Calculations on trigonal HfAgNaCl6 in P-31c with r2SCAN+rVV10 shifted to the HSE06 gap yield a long-wavelength refractive index of 1.82, an electronic contribution to the dielectric constant of 3.30, a real part of the complex refractive index at 589 nm of 1.85, a long-wavelength Δn of 0.027, a birefringence at a wavelength of 589 nm of 0.031 and an Abbe number Vd of 31.

Calculations on tetragonal ZnTa3 in P4/mmm with DFT (r2SCAN) yield a main component Vzz of the EFG tensor at Zn of -1.89 ×10²¹ V/m², an asymmetry parameter of the electric field gradient at Zn of 0.00, an abs(CQ) for Zn of 5.57 MHz and a highest ν_NQR(Zn) of 1.67 MHz.

With HSE06 + SOC, we obtain for SnSe3 in P21/m a conductivity-to-relaxation-time ratio (undoped, most conductive direction, 300 K) of 57 ×10¹⁸ per Ω m s, a conductivity-to-relaxation-time ratio (undoped, most conductive direction, 600 K) of 62 ×10¹⁸ per Ω m s, a conductivity-to-relaxation-time ratio (undoped, most conductive direction, 900 K) of 69 ×10¹⁸ per Ω m s, an undoped electrical conductivity normalised by relaxation time τ (second principal axis, 300 K) of 45 ×10¹⁸ per Ω m s, an undoped electrical conductivity normalised by relaxation time τ (second principal axis, 600 K) of 52 ×10¹⁸ per Ω m s and an undoped electrical conductivity normalised by relaxation time τ (second principal axis, 900 K) of 61 ×10¹⁸ per Ω m s.

With r2SCAN + SOC, we obtain for electrons in SrTeSe2 in Pm (remark: The undoped crystal's own electrons and holes change the coefficient by 10 μV/K or more up to 10¹⁸ per cm³ at 600 K and up to 10¹⁹ at 900 K, and the second set's often at heavier doping and lower temperature too. Those values hang on the gap, and on giving electrons and holes the same relaxation time. r2SCAN usually makes a gap too narrow. HSE06 gives these bands a gap of 0.78 eV) a thermopower S with 1e+18 carriers/cm³ at 900 K of -206 μV K⁻¹, a thermopower S with 1e+19 carriers/cm³ at 900 K of -324 μV K⁻¹, a thermopower S with 1e+20 carriers/cm³ at 900 K of -196 μV K⁻¹ and a thermopower S with 1e+21 carriers/cm³ at 900 K of -91 μV K⁻¹.

Calculations on triclinic ordered PbZr0.75Ti0.25O3 in P1 with DFT (r2SCAN) yield an electron density-of-states effective mass of 2.7 m_e, a Nc at 300 K of 1.1e+20 per cm³, an E_CB2 − E_CB1 of 0.07 eV, a hole effective mass of 0.88 m_e, a valence band DOS mass of 1.3 m_e and an effective density of states in the valence band at 300 K of 3.7e+19 per cm³.

Calculations on tetragonal Sn2RuIrCa in I-4m2 with hybrid DFT (HSE06) yield a bulk modulus B of 102 GPa.

With HSE06+D3, we obtain for trigonal PbSe2 in P-3m1 a cell volume per atom of 24.5 A^3/atom.

With r2SCAN shifted to the HSE06 gap, we obtain for PbHgF4 in I4/mcm an ordinary refractive index at 589 nm of 1.84 and a refractive index at 589 nm for light polarized along c of 1.87.

Calculations on the point defect V_Si in low quartz (SiO2) with DFT (r2SCAN) (remark: v_Si(-3) may not be converged; v_Si(-4) may not be converged) yield an E(-3/-4) - E_VBM of 4.71 eV.

With DFT (r2SCAN), we obtain for cubic AuCu4Mn in F-43m a Drude plasma frequency of 4.14 eV, an rms Fermi velocity ⟨v_F²⟩^(1/2) of 4.78 ×10⁵ m/s and a λ × ρ0 of 15.1 ×10⁻¹⁶ Ω m².

With DFT (r2SCAN), we obtain for orthorhombic Pd3ThBa2 in Immm a Wulff-shape surface energy Σγ_hkl A_hkl/ΣA_hkl of 0.44 J/m2, a relative area of the most exposed facet family in the Wulff construction of 50 %, an ECS flatness of 2.28, an elongation of the equilibrium crystal habit of 1.05, a Wulff crystal sphericity of 0.81 and a formation energy at a particle size of 5 nm of -0.509 eV/atom.

Calculations on hexagonal ordered Cd0.5Zn0.5 in P-6m2 with DFT (r2SCAN) yield a density of 8.13 g/cm³, a decomposition energy (negative if stable) of 119 meV atom⁻¹, an energy of cohesion of 1.15 eV/atom and a DOS(EF) of 0.26 per eV per atom.